Simulation summary

r²SCAN run on tetragonal SnAl7 (P4/mmm) finished: unit cell volume (Z = 1) = 138.9 Å³